Calculations on Ba (110) on top of N-terminated Ti3AlN (001) with r²SCAN+rVV10 yield a work of separation of 1.44 J/m^2, a work of adhesion (capped at twice the metal surface energy) of 0.80 J/m^2, a contact angle θ of 0 degrees and an equilibrium interface separation deq of 2.68 angstrom.

Calculations on Fd-3m ScNi2(110) on C2/m Ni3Sn4(001), fit 2 with r²SCAN+rVV10 yield a work of separation of 3.08 J/m^2, a minimum atom–atom distance between film and substrate of 2.36 angstrom and a Φ(ScNi2) − Φ(Ni3Sn4) of -0.139 eV.

With r²SCAN+rVV10, we obtain for P-1 Ca2V2O7(101) on C2/c Ta2O5(111) a work of separation of 1.12 J/m^2, a minimum atom–atom distance between film and substrate of 2.10 angstrom and an interfacial dipole energy of -1.09 eV.

Calculations on HgF2 (110) deposited on SrTiO3 (110) with r²SCAN+rVV10 yield a work of separation of 1.83 J/m^2 and a minimum atom–atom distance between film and substrate of 1.99 angstrom.

Calculations on P63/mmc Zr(10-10) on P4/mbm Hf3Ge2(111) with r²SCAN+rVV10 yield a work of separation of 3.72 J/m^2, a minimum atom–atom distance between film and substrate of 2.66 angstrom and a Φ(Zr) − Φ(Hf3Ge2) of -0.90 eV.

With r²SCAN+rVV10, we obtain for two-layer Sb2SeS2 (remark: this method failed a lab check: work of separation) a work of separation of 0.284 J/m^2.

Calculations on ZrSe2 (0001) deposited on LaVO4 (010), fit 2 with r²SCAN+rVV10 yield a work of separation of 0.277 J/m^2, a minimum atom–atom distance between film and substrate of 2.93 angstrom and an interfacial dipole energy of -0.106 eV.

With r²SCAN+rVV10, we obtain for Y2O3 (110) deposited on YAlO3 (001) a work of separation of 2.28 J/m^2, a minimum atom–atom distance between film and substrate of 1.88 angstrom and an interfacial dipole energy of -1.56 eV.

With r²SCAN+rVV10, we obtain for P42/mnm RuIn3(100) on Fm-3m SrO(100) a work of separation of 0.876 J/m^2, a minimum atom–atom distance between film and substrate of 2.29 angstrom and an interfacial dipole energy of 2.58 eV.

Calculations on R-3m NiCl2(0001) on I41/amd ScVO4(100) with r²SCAN+rVV10 yield a work of separation of 0.259 J/m^2, a minimum atom–atom distance between film and substrate of 3.07 angstrom and an interfacial dipole energy of -0.131 eV.

With r²SCAN+rVV10, we obtain for P-3m1 BaMg2P2(10-11) on R-3m Sr3P2O8(01-15) a work of separation of 0.72 J/m^2, a minimum atom–atom distance between film and substrate of 1.97 angstrom and an interfacial dipole energy of -0.04 eV.

With r²SCAN+rVV10, we obtain for CaS (100) deposited on PdF4 (100) a work of separation of 2.20 J/m^2, a minimum atom–atom distance between film and substrate of 2.12 angstrom and an interfacial dipole energy of -5.50 eV.

Calculations on P42/mnm TaO2(100) on R-3m RbSmS2(10-14) with r²SCAN+rVV10 (remark: this method failed a lab check: work of separation) yield a work of separation of 0.81 J/m^2.

Calculations on YSi (001) deposited on NiGe (011) with r²SCAN+rVV10 yield a work of separation of 2.30 J/m^2, a minimum atom–atom distance between film and substrate of 2.32 angstrom and a Φ(YSi) − Φ(NiGe) of -1.41 eV.

With r²SCAN+rVV10, we obtain for Ag2SiS3 (10-1) deposited on trigonal La2O3 (0001) a work of separation of 0.69 J/m^2, a minimum atom–atom distance between film and substrate of 1.65 angstrom and an interfacial dipole energy of 1.14 eV.

With r²SCAN+rVV10, we obtain for P63/mmc Dy(0001) on P6/mmm MgB2(0001), fit 3 a work of separation of 4.82 J/m^2 and a minimum atom–atom distance between film and substrate of 2.49 angstrom.

Calculations on Bi2TeO5 (100) deposited on Rb2Se (110) with r²SCAN+rVV10 yield a work of separation of 0.39 J/m^2, a minimum atom–atom distance between film and substrate of 2.86 angstrom and an interfacial dipole energy of 0.83 eV.

Calculations on RbMnF3 (100) deposited on MgO (100) with r²SCAN+rVV10 yield a work of separation of 1.55 J/m^2, a minimum atom–atom distance between film and substrate of 2.11 angstrom and an interfacial dipole energy of -0.0354 eV.

Calculations on Li (110) deposited on Nb3Ge (110) with r²SCAN+rVV10 yield a work of separation of 1.98 J/m^2, a minimum atom–atom distance between film and substrate of 2.52 angstrom and a Φ(Li) − Φ(Nb3Ge) of -1.09 eV.

Calculations on P-3m1 Ag2F(01-11) on Fm-3m ScSe(100) with r²SCAN+rVV10 yield a work of separation of 1.66 J/m^2, a minimum atom–atom distance between film and substrate of 1.92 angstrom and a Φ(Ag2F) − Φ(ScSe) of 1.62 eV.

Calculations on I41md TaP(103) on R-3m Bi2Te3(0001) with r²SCAN+rVV10 (remark: this method failed a lab check: work of separation) yield a work of separation of 0.489 J/m^2.

Calculations on Pt (111) on top of CeO2 (111) with r²SCAN+rVV10 (remark: this method failed a lab check: a work of adhesion's change between two substrates) yield a work of separation of 1.42 J/m^2, a work of adhesion (capped at twice the metal surface energy) of 1.42 J/m^2 and a contact angle θ of 109 degrees.

With r²SCAN+rVV10, we obtain for Mo (110) deposited on MgF2 (100) (remark: this method failed a lab check: work of separation) a work of separation of 0.884 J/m^2.

With r²SCAN+rVV10, we obtain for TiSi (001) deposited on PdGe (111) a work of separation of 2.84 J/m^2, a minimum atom–atom distance between film and substrate of 2.35 angstrom and a Φ(TiSi) − Φ(PdGe) of -0.535 eV.

With r²SCAN+rVV10, we obtain for Hf2N2S (0001) deposited on MgAl2Se4 (0001) a work of separation of 0.27 J/m^2, a minimum atom–atom distance between film and substrate of 3.38 angstrom and an interfacial dipole energy of 0.12 eV.

Calculations on SrTe (100) deposited on GaBO3 (10-11), fit 2 with r²SCAN+rVV10 yield a work of separation of 1.10 J/m^2, a minimum atom–atom distance between film and substrate of 2.48 angstrom and an interfacial dipole energy of -0.706 eV.

Calculations on LaH2 (110) deposited on PbZrO3 (001) with r²SCAN+rVV10 (remark: this method failed a lab check: work of separation) yield a work of separation of 1.19 J/m^2.

Calculations on ZrN (100) deposited on bcc W (100) with r²SCAN+rVV10 yield a work of separation of 6.42 J/m^2, a minimum atom–atom distance between film and substrate of 2.18 angstrom and a Φ(ZrN) − Φ(W) of -2.12 eV.

With r²SCAN+rVV10, we obtain for NiAl (110) deposited on monoclinic HfO2 (10-1) (remark: this method failed a lab check: work of separation) a work of separation of 1.50 J/m^2.

Calculations on Fdd2 Ba3P4(100) on P42/mnm TiO2(100), fit 2 with r²SCAN+rVV10 yield a work of separation of 0.960 J/m^2, a minimum atom–atom distance between film and substrate of 2.66 angstrom and an interfacial dipole energy of -2.66 eV.

With r²SCAN+rVV10, we obtain for P63/mmc Mg(0001) on Pnnm CrB4(001) a work of separation of 2.59 J/m^2, a minimum atom–atom distance between film and substrate of 2.35 angstrom and a Φ(Mg) − Φ(CrB4) of -0.992 eV.

Calculations on Mn3Ga (001) deposited on MgSe (100) with r²SCAN+rVV10 (remark: this method failed a lab check: work of separation) yield a work of separation of 1.18 J/m^2.